DFT results

amorphous Ho0.9Si0.1O1.55 on GaN; dielectric-dependent PBE0 (remark: a learned potential made the glass; 4f levels left out); calculated insulator gap 5.831 eV